Simulation summary

| Compound | Symmetry | Method | Calculated band gap with spin-orbit coupling [eV] |
|---|---|---|---|
| WCoP2 | P63/mmc | DFT (r2SCAN) | 0.00 |
| MnIrS3 | R-3 | DFT (r2SCAN) | 0.00 |
| Zr2CoIr2CuAl2 | P-4m2 | DFT (r2SCAN) | 0.00 |
| TiCrIr2B2 | P-62m | DFT (r2SCAN) | 0.00 |